SrLa2Mg9 (R-3m); r2SCAN meta-GGA; energy above the ground-state hull 35 meV atom⁻¹; cohesive energy Ec 2.19 eV atom⁻¹; Fermi-level density of states 0.79 per eV per atom; γ_band 22.4 mJ/(mol K²); density 2.87 g/cc
VTi5C6 (C2/m), +1.5% biaxial strain in the (100) plane, other dimensions held; PBEsol+DMFT; electronic specific heat coefficient Cel/T 8.33 mJ/(mol K²)
SrPdZn3 (Cmcm); r2SCAN meta-GGA; energy above the ground-state hull 38 meV atom⁻¹; cohesive energy Ec 2.47 eV atom⁻¹; Fermi-level density of states 0.42 per eV per atom; γ_band 4.95 mJ/(mol K²); density 6.47 g/cc
TaCo2 (Fd-3m), -0.75% biaxial strain in the (001) plane; PBEsol+DMFT; electronic specific heat coefficient Cel/T 17.133 mJ/(mol K²)
WCoAl5 (P4/mmm); PBEsol+DMFT; electronic specific heat coefficient Cel/T 12.817 mJ/(mol K²)
Mg4In10Ga (I4/m); r2SCAN meta-GGA; energy above the ground-state hull 83 meV atom⁻¹; cohesive energy Ec 2.26 eV atom⁻¹; Fermi-level density of states 0.40 per eV per atom; γ_band 14.1 mJ/(mol K²); density 5.55 g/cc
LiMgCoPb (F-43m), on the lattice of LiMgPtPb; PBEsol+DMFT; electronic specific heat coefficient Cel/T 15.924 mJ/(mol K²)
RuIrGa2 (P4/mmm); GGA-PBEsol; isotropically averaged linear thermal expansion coefficient (TEC) at 300 K 10.03 ppm/°C; Grüneisen coefficient at a temperature of 300 K 2.455; isobaric heat capacity Cp at T = 300 K 97.52 J/(mol K); absolute entropy at 298.15 K 134.44 J/(mol K)